Computed values

- LaBaCl₄ (space group C2/c): r2SCAN+rVV10 La NQCC (absolute value) 38.9 MHz, highest-frequency La NQR line 8.29 MHz
- ZnPt₃La₄ (space group Pmm2): DFT-r2SCAN elastic modulus c44 25.3 GPa, elastic modulus c55 9.6 GPa, elastic modulus c66 20.7 GPa
- Cr₂TlCl₆ (space group P2₁/m): r2SCAN+U+rVV10 volume magnetization μ0M 0.34 T, DOS spin polarization at EF 100 %
- Mg₂Ni₃Pt₃ (space group Pmmm), keeping the Pt₃Ni₃Zn₂ lattice: PBEsol+DMFT maximum long-time d-shell magnetic moment in the paramagnetic phase 0.324 μB, maximum short-time (τ = 0) d-shell moment 1.017 μB, quasiparticle mass enhancement factor m*/mb 1.870
- Sr₂SiSe₄ (space group Ama2): DFT-r2SCAN (remark: signs depend on the cell's orientation) SHG coefficient d32 -12.6 pm/V, SHG coefficient d31 11.5 pm/V, SHG coefficient d33 -4.73 pm/V
- zinc-blende ZnS (space group F-43m), S vacancy: DFT-r2SCAN metastable (2+/+) defect level above the top of the valence band 1.58 eV, metastable (+/0) defect level above the top of the valence band 0.76 eV
- corundum-type In₂O₃, biaxially strained by -0.75% in the (112̄0) plane: DFT-r2SCAN εs 11.9
- ZnVAlO₄ (space group I4₁/amd), random alloy: r2SCAN+U average V–O bond length 2.02 Å, average Al–O bond length 1.92 Å
- W₂Ta₃N₅ (space group P6̄m2): SevenNet-0 (machine-learned potential) bulk modulus B0 327 GPa
- In₂RhY₅ (space group Pbam): DFT-r2SCAN Y-4d N(EF) per eV per Y atom 0.68, Rh-4d N(EF) per eV per Rh atom 0.17, In-5s N(EF) per eV per In atom 0.013, In-5p N(EF) per eV per In atom 0.57
- SnAcH (space group Cmcm): DFT-r2SCAN ε2^inter(0.5 eV) 21, ε2^inter(0.75 eV) 17, ε2^inter(1 eV) 17, ε2^inter(1.25 eV) 14, ε2^inter(1.5 eV) 13, ε2^inter(2 eV) 15
- Ga₃Tb₅ (space group I4/mcm): DFT-r2SCAN Ga–Ga nearest-neighbor distance 2.60 Å, closest Tb–Ga contact distance 3.04 Å
- BaPt (space group P63/mmc), (10-10) surface: r2SCAN+rVV10 γ_surf 0.74 J/m2
- Al₂AsO₇H₃ (space group C2/m): DFT-r2SCAN avg. Bader charge (Al) 2.60 e, avg. Bader charge (H) 0.63 e, avg. Bader charge (As) 2.94 e, avg. Bader charge (O) -1.44 e
- AlFeHf (space group Imma): DFT-r2SCAN mean Hf Bader volume 15.6 Å³, mean Fe Bader volume 18.6 Å³, mean Al Bader volume 12.7 Å³
- 4H-SiC (space group P6₃mc), Fᵢ-Cᵢ complex: DFT-r2SCAN (remark: the host may rearrange around C_i–F_i(+3); the host may rearrange around C_i–F_i(+1)) (3+/+) defect level above the top of the valence band 0.23 eV
- In₂CaGe₂ (space group P3̄m1): DFT-r2SCAN volume per atom 25.1 A^3/atom
- MoGdO₄Cl (space group C2/m), 300 K: DFT-r2SCAN frequency at 50% cumulative lattice thermal conductivity for 100 nm grains 48 cm⁻¹, frequency at 90% cumulative lattice thermal conductivity for 100 nm grains 214 cm⁻¹
- Al₃Pt₂RhZr₃ (space group P6̄2m): DFT-r2SCAN Al-site Vzz 0.05 ×10²¹ V/m²
- PdIr₅ (space group P3̄m1): DFT-r2SCAN volume per atom 14.4 A^3/atom
- C₁₀H₉ClO₃ (space group P1̄): r2SCAN+rVV10 closest H–O contact distance 0.98 Å, closest C–H contact distance 1.08 Å, closest C–O contact distance 1.25 Å, C–C nearest-neighbor distance 1.36 Å, closest C–Cl contact distance 1.82 Å
- Zn₄Cd₂SeTe₅ (space group P3m1): DFT-PBEsol (remark: doubtful: the gap is so narrow that the bands may be inverted) electron effective mass 0.06 m_0
- GeSe₂ (space group Pa3̄): PET-MAD-S 1.6 (machine-learned potential) (remark: doubtful: it includes the strain energy of another functional's geometry) structural energy difference relative to the P41212 form 216.0 meV per atom
- Zr3NiO (space group Cmcm): DFT-r2SCAN formation energy per atom -1.40 eV atom⁻¹